Ni2GeO4 (Fd-3m) by r2SCAN+U -> free path beyond which half of the heat is carried at 300 K by the Boltzmann equation in r2SCAN+U 183.3 nm, share of the heat-carrying phonons' scattering that is by four-phonon collisions at 300 K by the Boltzmann equation in r2SCAN+U 2.9 %, rise in the lattice thermal conductivity in r2SCAN+U at 300 K with one isotope of each element 3.4 %
Li2PdH2 (I4/mmm) by r²SCAN -> mean Bader charge (Li) 0.87 e, mean Bader charge (Pd) -0.65 e, mean Bader charge (H) -0.55 e
monoclinic zirconia (P21/c, monoclinic), F–C defect pair (F_O–C_O) by HSE (remark: C_O–F_O(+7) may not be converged) -> net spin moment (charge +7) 0 μB
Ge2SeS (P21/m, monoclinic), F incorporated on the Se sublattice, under the most favorable growth conditions for the defect by r2SCAN+rVV10 with HSE06 band edges -> formation energy with Fermi level at valence band top (charge +1) 0.44 eV, formation energy with Fermi level at valence band top (charge -1) 2.32 eV
C17H12Cl4N2O4 (P-1, triclinic) by r2SCAN+rVV10 -> calculated least direct gap 3.85 eV
Co2RhSe4 (P-1, triclinic) by HSE -> calculated band gap 0.00 eV
Mg2Zr2Zn (I4/mmm, tetragonal) by r²SCAN -> net moment 0.00 μB per atom
RuZn (P4/mmm, tetragonal), fixed FeZn cell by optB88-vdW -> calculated band gap 0.00 eV
CePtBi (F-43m, cubic), at T = 600 K by r2SCAN+rVV10 -> frequency below which heat is carried in 100 nm grains (50%) 47 cm-1, frequency below which heat is carried in 100 nm grains (90%) 92 cm-1
lithium hexafluoroiridate(IV) (P-31m, trigonal) by derived from the RPA on formation and cohesion (on r2SCAN's orbitals) -> formation energy per F atom by the RPA -3.36 eV
CoRhAs (P4/nmm, tetragonal) by r²SCAN -> calculated band gap 0.00 eV
Ge18Sb17Se65 glass by r²SCAN (remark: a learned potential made the glass) -> static dielectric constant 13.099
LiNi4Cd (F-43m, cubic) by r²SCAN -> plasma frequency 4.29 eV, rms Fermi velocity 3.98 ×10⁵ m/s, resistivity times mean free path 11.5 ×10⁻¹⁶ Ω m², spin polarisation of current 6 %
BiGaGeO5 (C2/c) by r²SCAN -> hole mass (along b) 1.1 m_e, hole mass (at 20° from the normal to the bc plane) 1.2 m_e, hole mass (at 20° from c) 8.3 m_e
BaMn2O(PO4)2 (C2, monoclinic) by GW (G₀W₀@r2SCAN) -> calculated band gap 3.71 eV
CeIrH4 (C2/c, monoclinic) by r²SCAN -> electron mass (at 12° from [10−1]) 0.39 m_e, electron mass (along b) 0.43 m_e, electron mass (at 7° from [101]) 1.2 m_e